According to r2SCAN meta-GGA, tetragonal Sr2PdAg3Zn4 (P-4m2) has a field gradient Vzz (Sr) of -0.47 ×10²¹ V/m², a field gradient's asymmetry (Sr) of 0.22, a quadrupole coupling size (Sr) of 3.45 MHz, a highest NQR line (Sr) of 0.573 MHz, a field gradient Vzz (Pd) of 4.73 ×10²¹ V/m² and a field gradient's asymmetry (Pd) of 0.00. According to r2SCAN meta-GGA, orthorhombic Mn3Co2RhAs3 (Amm2) has a field gradient Vzz (Co) of 0.58 ×10²¹ V/m², a field gradient's asymmetry (Co) of 0.66, a quadrupole coupling size (Co) of 5.91 MHz, a highest NQR line (Co) of 1.21 MHz, a field gradient Vzz (Rh) of 1.46 ×10²¹ V/m² and a field gradient's asymmetry (Rh) of 0.34. According to r2SCAN+rVV10, rhombohedral La8GeP3Te4 (R-3m) has a field gradient Vzz (Ge) of 1.06 ×10²¹ V/m², a field gradient's asymmetry (Ge) of 0.00, a quadrupole coupling size (Ge) of 5.02 MHz, a highest NQR line (Ge) of 0.836 MHz, a field gradient Vzz (P) of 0.44 ×10²¹ V/m² and a field gradient's asymmetry (P) of 0.89. According to r2SCAN+rVV10, monoclinic ZnSn2As3 (Cc) has a field gradient Vzz (Zn) of 1.35 ×10²¹ V/m², a field gradient's asymmetry (Zn) of 0.99, a quadrupole coupling size (Zn) of 3.99 MHz and a highest NQR line (Zn) of 1.06 MHz. At the r2SCAN+U level, triclinic Cs2Pu3O8(TeO3)2 (P-1) shows a field gradient Vzz (Cs) of -7.01 ×10²¹ V/m², a field gradient's asymmetry (Cs) of 0.75, a quadrupole coupling size (Cs) of 0.581 MHz, a highest NQR line (Cs) of 0.117 MHz, a field gradient Vzz (Te) of -45.5 ×10²¹ V/m² and a field gradient's asymmetry (Te) of 0.18. According to r2SCAN+U, monoclinic Ba2AgCo3F12 (C2/m) has a field gradient Vzz (Ag) of 3.80 ×10²¹ V/m², a field gradient's asymmetry (Ag) of 0.28, a field gradient Vzz (Ba) of 7.83 ×10²¹ V/m², a field gradient's asymmetry (Ba) of 0.36, a quadrupole coupling size (Ba) of 44.7 MHz and a highest NQR line (Ba) of 22.8 MHz. At the r2SCAN meta-GGA level, monoclinic BaSrAg (C2/m) shows a field gradient Vzz (Ba) of 2.78 ×10²¹ V/m², a field gradient's asymmetry (Ba) of 0.89, a quadrupole coupling size (Ba) of 15.8 MHz, a highest NQR line (Ba) of 8.91 MHz, a field gradient Vzz (Sr) of 2.07 ×10²¹ V/m² and a field gradient's asymmetry (Sr) of 0.09. According to r2SCAN meta-GGA, Li2SrNb2O7 (Cmcm) has a field gradient Vzz (Li) of 0.123 ×10²¹ V/m², a field gradient's asymmetry (Li) of 0.79, a quadrupole coupling size (Li) of 0.119 MHz, a highest NQR line (Li) of 0.065 MHz, a field gradient Vzz (Sr) of -2.92 ×10²¹ V/m² and a field gradient's asymmetry (Sr) of 0.58. At the r2SCAN meta-GGA level, orthorhombic La2CuScS5 (Cmc2_1) shows a field gradient Vzz (Cu) of 4.30 ×10²¹ V/m², a field gradient's asymmetry (Cu) of 0.21, a quadrupole coupling size (Cu) of 22.9 MHz, a highest NQR line (Cu) of 11.5 MHz, a field gradient Vzz (Sc) of -2.80 ×10²¹ V/m² and a field gradient's asymmetry (Sc) of 0.48. At the r2SCAN meta-GGA level, tetragonal SrRh4In2Ge4 (I-42m) shows a field gradient Vzz (Sr) of 0.76 ×10²¹ V/m², a field gradient's asymmetry (Sr) of 0.00, a quadrupole coupling size (Sr) of 5.62 MHz, a highest NQR line (Sr) of 0.937 MHz, a field gradient Vzz (Rh) of -6.98 ×10²¹ V/m² and a field gradient's asymmetry (Rh) of 0.16. According to r2SCAN meta-GGA, HfFeRuGa (I-4m2) has a field gradient Vzz (Hf) of -2.06 ×10²¹ V/m², a field gradient's asymmetry (Hf) of 0.15, a quadrupole coupling size (Hf) of 168 MHz, a highest NQR line (Hf) of 35.9 MHz, a field gradient Vzz (Fe) of -6.11 ×10²¹ V/m² and a field gradient's asymmetry (Fe) of 0.00. At the r2SCAN meta-GGA level, monoclinic NiPd4Pt (P2/m) shows a field gradient Vzz (Ni) of 2.34 ×10²¹ V/m², a field gradient's asymmetry (Ni) of 0.91, a quadrupole coupling size (Ni) of 9.18 MHz and a highest NQR line (Ni) of 5.18 MHz. According to r2SCAN meta-GGA, monoclinic Ti8AlSb2 (C2/m) has a field gradient Vzz (Al) of -0.65 ×10²¹ V/m², a field gradient's asymmetry (Al) of 0.15, a quadrupole coupling size (Al) of 2.29 MHz, a highest NQR line (Al) of 0.684 MHz, a field gradient Vzz (Sb) of 6.01 ×10²¹ V/m² and a field gradient's asymmetry (Sb) of 0.20. According to r2SCAN meta-GGA, K2ThF6 (Immm) has a field gradient Vzz (K) of 0.63 ×10²¹ V/m², a field gradient's asymmetry (K) of 0.51, a quadrupole coupling size (K) of 0.911 MHz, a highest NQR line (K) of 0.475 MHz, a field gradient Vzz (Th) of -25.3 ×10²¹ V/m² and a field gradient's asymmetry (Th) of 0.96. At the r2SCAN meta-GGA level, orthorhombic La4Cu3Ge (Pmm2) shows a field gradient Vzz (Ge) of -4.05 ×10²¹ V/m², a field gradient's asymmetry (Ge) of 0.78, a quadrupole coupling size (Ge) of 19.2 MHz and a highest NQR line (Ge) of 3.04 MHz. At the r2SCAN+rVV10 level, CsK3Tl2Cl6 (C2/m) shows a field gradient Vzz (Cs) of -3.88 ×10²¹ V/m², a field gradient's asymmetry (Cs) of 0.87, a quadrupole coupling size (Cs) of 0.322 MHz, a highest NQR line (Cs) of 0.063 MHz, a field gradient Vzz (Tl) of -2.18 ×10²¹ V/m² and a field gradient's asymmetry (Tl) of 0.18. According to r2SCAN meta-GGA, tetragonal Ba5Y8Zn4O21 (I4/m) has a field gradient Vzz (Zn) of 3.78 ×10²¹ V/m², a field gradient's asymmetry (Zn) of 0.29, a quadrupole coupling size (Zn) of 11.1 MHz and a highest NQR line (Zn) of 3.29 MHz. At the r2SCAN+rVV10 level, BiGaSe3 (Ama2) shows a field gradient Vzz (Bi) of 3.01 ×10²¹ V/m², a field gradient's asymmetry (Bi) of 0.64, a quadrupole coupling size (Bi) of 30.7 MHz, a highest NQR line (Bi) of 4.95 MHz, a field gradient Vzz (Ga) of -5.74 ×10²¹ V/m² and a field gradient's asymmetry (Ga) of 0.28. According to r2SCAN+U, orthorhombic NiCoFeO4 (Imma) has a field gradient Vzz (Ni) of 2.00 ×10²¹ V/m², a field gradient's asymmetry (Ni) of 0.12, a quadrupole coupling size (Ni) of 7.82 MHz, a highest NQR line (Ni) of 3.92 MHz, a field gradient Vzz (Co) of -2.94 ×10²¹ V/m² and a field gradient's asymmetry (Co) of 0.09. According to r2SCAN meta-GGA, rhombohedral Y3Rh8Zn (R3m) has a field gradient Vzz (Zn) of -1.30 ×10²¹ V/m², a field gradient's asymmetry (Zn) of 0.00, a quadrupole coupling size (Zn) of 3.82 MHz and a highest NQR line (Zn) of 1.15 MHz. According to r2SCAN meta-GGA, orthorhombic LaAu2Zn4 (Cmmm) has a field gradient Vzz (La) of 8.51 ×10²¹ V/m², a field gradient's asymmetry (La) of 0.24, a quadrupole coupling size (La) of 42.4 MHz and a highest NQR line (La) of 9.03 MHz. According to r2SCAN meta-GGA, YV6Sn2Ge4 (P6/mmm) has a field gradient Vzz (Sn) of -24.4 ×10²¹ V/m² and a field gradient's asymmetry (Sn) of 0.00. At the r2SCAN meta-GGA level, monoclinic RbTl(CO3)2 (C2/c) shows a field gradient Vzz (Rb) of 5.12 ×10²¹ V/m², a field gradient's asymmetry (Rb) of 0.05, a quadrupole coupling size (Rb) of 16.5 MHz, a highest NQR line (Rb) of 8.27 MHz, a field gradient Vzz (Tl) of -8.27 ×10²¹ V/m² and a field gradient's asymmetry (Tl) of 0.69. According to r2SCAN+U, trigonal KCdNpCl6 (P-31c) has a field gradient Vzz (K) of -0.123 ×10²¹ V/m², a field gradient's asymmetry (K) of 0.00, a quadrupole coupling size (K) of 0.180 MHz, a highest NQR line (K) of 0.090 MHz, a field gradient Vzz (Cd) of 0.46 ×10²¹ V/m² and a field gradient's asymmetry (Cd) of 0.00.